r²SCAN gives trigonal Sc$_{2}$Pd$_{3}$Al [P$\bar{3}$m1] a shear modulus of 37.1 GPa, a modulus of elasticity in tension of 102 GPa, a Poisson's ratio (μ) of 0.37, a density of 7.27 g/cc, a bulk modulus of 134 GPa and a universal anisotropic index of 0.44.
HSE predicts that rhombohedral VSb$_{3}$Se$_{8}$ [R$\bar{3}$m] has a calculated spin-resolved band gap (one channel) of 0.59 eV.
r2SCAN+rVV10 gives monoclinic C$_{12}$H$_{17}$N$_{3}$O$_{2}$S [Pc] a mean Bader effective charge Q$_{B}$ of C of 0.28 e, a mean Bader effective charge Q$_{B}$ of H of 0.12 e, a mean Bader effective charge Q$_{B}$ of O of -1.19 e, a mean Bader effective charge Q$_{B}$ of N of -0.99 e and a mean Bader effective charge Q$_{B}$ of S of -0.10 e.
HSE predicts that orthorhombic KAuCO$_{3}$ [Ibca] has a calculated smallest direct gap of 3.30 eV, a calculated band-gap energy (incl. SOC) of 3.10 eV and a calculated spin-orbit-corrected direct band-gap energy of 3.16 eV.
MS-PBEl gives Heusler MnIr$_{2}$Ga an E$_{form}$ of -0.42 eV per atom.
r²SCAN predicts that rhombohedral Sn$_{2}$Pb$_{3}$Se$_{2}$Te$_{3}$ [R3m] (-2.4% uniaxial strain along [1-100]) has a V/N of 31.3 Å³/atom.
r²SCAN gives triclinic Sr$_{4}$Ru$_{4}$O$_{11}$ [P1] (at 300 K) a lattice contribution to the thermal conductivity of 1.7 W/(m K), a κ$_{L}$ (isotopically pure) of 1.7 W/(m K), a phonon thermal conductivity for a grain size of 100 nm of 1.6 W/(m K), a lattice heat diffusivity of 0.64 mm²/s, an isochoric heat capacity per unit volume of 2.69 MJ/(m³ K) and a heat-capacity-weighted anharmonic phonon linewidth as a percentage of frequency of 5.4.
r²SCAN predicts that the (103) surface of Sr2Cu3O4Br2 [I4/mmm] (ending in half a plane of Cu over O2Br, from the bulk band edges) has a surface ionization energy of 4.40 eV.